Simulation summary

When SrSn0.75Ge0.25O3/CaZrO3 on SrTiO3(001) is calculated with a dielectric-dependent hybrid+SOC, the ΔEv (SrSn0.75Ge0.25O3 relative to CaZrO3) is -0.209 eV, the calculated band gap of SrSn0.75Ge0.25O3 is 4.168 eV and the calculated band gap of CaZrO3 is 6.229 eV.
We ran HSE06+SOC on the AlGaN (Al fraction 0.4375)–GaN heterointerface, (10−10) orientation, at the in-plane lattice constant of GaN (remark: this method failed a lab check: barrier for holes) and found that its ΔEv (Al0.4375Ga0.5625N relative to GaN) is -0.261 eV.
We ran a dielectric-dependent hybrid+SOC on β-Al0.25Ga1.75O3/β-In0.25Ga1.75O3 on β-Al0.25Ga1.75O3(010) (remark: this method failed a lab check: barrier for holes) and found that its ΔEv (β-Al0.25Ga1.75O3 relative to β-In0.25Ga1.75O3) is 0.048 eV.
When PbSn0.25Ti0.75O3/Ba0.5Pb0.5TiO3 on SrTiO3(001) is calculated with a dielectric-dependent hybrid+SOC, the ΔEv (PbSn0.25Ti0.75O3 relative to Ba0.5Pb0.5TiO3) is -0.003 eV, the calculated band gap of PbSn0.25Ti0.75O3 is 2.545 eV and the calculated band gap of Ba0.5Pb0.5TiO3 is 2.465 eV.
When CaZrO3/Sr0.5Pb0.5Sn0.5Ti0.5O3 on CaZrO3(001) is calculated with a dielectric-dependent hybrid+SOC, the ΔEv (CaZrO3 relative to Sr0.5Pb0.5Sn0.5Ti0.5O3) is -1.134 eV, the calculated band gap of CaZrO3 is 6.155 eV and the calculated band gap of Sr0.5Pb0.5Sn0.5Ti0.5O3 is 3.810 eV.
We ran a dielectric-dependent hybrid+SOC on the β-(Al0.75Ga0.25)2O3–β-Al0.75In0.5Ga0.75O3 heterointerface, (010) orientation, at the in-plane lattice constant of β-Al0.5Ga1.5O3 (remark: this method failed a lab check: barrier for holes) and found that its ΔEv (β-(Al0.75Ga0.25)2O3 relative to β-Al0.75In0.5Ga0.75O3) is -0.222 eV.
We ran a dielectric-dependent hybrid+SOC on β-Al0.25In0.5Ga1.25O3/β-Al1.25In0.5Ga0.25O3 on β-Al0.25In0.5Ga1.25O3(010) (remark: this method failed a lab check: barrier for holes) and found that its ΔEv (β-Al0.25In0.5Ga1.25O3 relative to β-Al1.25In0.5Ga0.25O3) is 0.224 eV.
When the Al0.875Ga0.125As0.8125Sb0.1875–Hg0.4375Mg0.5625S0.75Se0.25 heterointerface, (110) orientation, at the in-plane lattice constant of InP is calculated with HSE06+SOC, the ΔEv (Al0.875Ga0.125As0.8125Sb0.1875 relative to Hg0.4375Mg0.5625S0.75Se0.25) is 1.315 eV, the calculated band gap of Al0.875Ga0.125As0.8125Sb0.1875 is 1.621 eV and the calculated band gap of Hg0.4375Mg0.5625S0.75Se0.25 is 1.946 eV.
When the SrSn0.5Ge0.5O3–Ba0.5Ca0.5TiO3 heterointerface, (001) orientation, at the in-plane lattice constant of SrTiO3 is calculated with a dielectric-dependent hybrid+SOC, the ΔEv (SrSn0.5Ge0.5O3 relative to Ba0.5Ca0.5TiO3) is -0.592 eV, the calculated band gap of SrSn0.5Ge0.5O3 is 3.651 eV and the calculated band gap of Ba0.5Ca0.5TiO3 is 3.390 eV.
We ran HSE06+SOC on the GaSb–Hg0.375Zn0.625Se0.625Te0.375 heterointerface, (110) orientation, at the in-plane lattice constant of GaSb and found that its ΔEv (GaSb relative to Hg0.375Zn0.625Se0.625Te0.375) is 0.762 eV, its calculated band gap of GaSb is 0.593 eV and its calculated band gap of Hg0.375Zn0.625Se0.625Te0.375 is 0.760 eV.
We ran a dielectric-dependent hybrid+SOC on the BaTiO3–BaZr0.5Ti0.5O3 heterointerface, (001) orientation, at the in-plane lattice constant of BaTiO3 and found that its ΔEv (BaTiO3 relative to BaZr0.5Ti0.5O3) is 0.442 eV, its calculated band gap of BaTiO3 is 3.187 eV and its calculated band gap of BaZr0.5Ti0.5O3 is 4.117 eV.
When the CdSeTe (Te fraction 0.6875)–InSb heterointerface, (110) orientation, at the in-plane lattice constant of CdSe0.3125Te0.6875 is calculated with HSE06+SOC, the ΔEv (CdSe0.3125Te0.6875 relative to InSb) is -1.01 eV and the calculated band gap of CdSe0.3125Te0.6875 is 1.13 eV.
We ran a dielectric-dependent hybrid+SOC on the β-AlGaO3–β-(Al0.25Ga0.75)2O3 heterointerface, (−201) orientation, at the in-plane lattice constant of β-(Al0.25Ga0.75)2O3 (remark: this method failed a lab check: barrier for holes) and found that its ΔEv (β-AlGaO3 relative to β-(Al0.25Ga0.75)2O3) is -0.166 eV.
We ran a dielectric-dependent hybrid+SOC on the β-(In0.125Ga0.875)2O3–β-Al0.25In0.25Ga1.5O3 heterointerface, (010) orientation, at the in-plane lattice constant of β-(In0.125Ga0.875)2O3 (remark: this method failed a lab check: barrier for holes) and found that its ΔEv (β-(In0.125Ga0.875)2O3 relative to β-Al0.25In0.25Ga1.5O3) is -0.042 eV.
We ran a dielectric-dependent hybrid+SOC on YScO3/K0.5Na0.5NbO3 on SrTiO3(001) and found that its ΔEv (YScO3 relative to K0.5Na0.5NbO3) is -0.044 eV, its calculated band gap of YScO3 is 6.835 eV and its calculated band gap of K0.5Na0.5NbO3 is 3.110 eV.
We ran a dielectric-dependent hybrid+SOC on AgTaO3/BaSnO3 on NdScO3(001) and found that its ΔEv (AgTaO3 relative to BaSnO3) is 1.072 eV, its calculated band gap of AgTaO3 is 3.193 eV and its calculated band gap of BaSnO3 is 3.632 eV.
When the InAlP (In fraction 0.5)–AlAs heterointerface, (110) orientation, at the in-plane lattice constant of GaAs is calculated with HSE06+SOC, the ΔEv (In0.5Al0.5P relative to AlAs) is -0.198 eV, the calculated band gap of In0.5Al0.5P is 2.168 eV and the calculated band gap of AlAs is 1.969 eV.
We ran HSE06+SOC on the In0.1875Ga0.8125As0.625P0.125Sb0.25–MgSe heterointerface, (110) orientation, at the in-plane lattice constant of InP and found that its ΔEv (In0.1875Ga0.8125As0.625P0.125Sb0.25 relative to MgSe) is 2.182 eV, its calculated band gap of In0.1875Ga0.8125As0.625P0.125Sb0.25 is 0.566 eV and its calculated band gap of MgSe is 3.533 eV.
When Sr0.5Ca0.5TiO3/La0.5Bi0.5Al0.5Sc0.5O3 on La0.5Bi0.5Al0.5Sc0.5O3(001) is calculated with a dielectric-dependent hybrid+SOC, the ΔEv (Sr0.5Ca0.5TiO3 relative to La0.5Bi0.5Al0.5Sc0.5O3) is -0.541 eV, the calculated band gap of Sr0.5Ca0.5TiO3 is 3.630 eV and the calculated band gap of La0.5Bi0.5Al0.5Sc0.5O3 is 3.711 eV.
When the PbHfO3–LaScO3 heterointerface, (001) orientation, at the in-plane lattice constant of PbHfO3 is calculated with a dielectric-dependent hybrid+SOC, the ΔEv (PbHfO3 relative to LaScO3) is 0.811 eV, the calculated band gap of PbHfO3 is 3.48 eV and the calculated band gap of LaScO3 is 6.09 eV.
When the GaPSb (Sb fraction 0.6875)–InAlP (In fraction 0.0625) heterointerface, (110) orientation, at the in-plane lattice constant of In0.081Ga0.919As is calculated with HSE06+SOC, the ΔEv (GaP0.3125Sb0.6875 relative to In0.0625Al0.9375P) is 1.62 eV and the calculated band gap of In0.0625Al0.9375P is 2.01 eV.
When the MgZnO (Mg fraction 0.0625)–MgZnO (Mg fraction 0.1875) heterointerface, (0001) orientation, at the in-plane lattice constant of GaN is calculated with HSE06+SOC (remark: this method failed a lab check: barrier for holes), the ΔEv (Mg0.0625Zn0.9375O relative to Mg0.1875Zn0.8125O) is 0.095 eV.
When the GaSb–Hg0.125Cd0.3125Mg0.5625Se heterointerface, (110) orientation, at the in-plane lattice constant of GaSb is calculated with HSE06+SOC, the ΔEv (GaSb relative to Hg0.125Cd0.3125Mg0.5625Se) is 1.88 eV, the calculated band gap of GaSb is 0.593 eV and the calculated band gap of Hg0.125Cd0.3125Mg0.5625Se is 2.04 eV.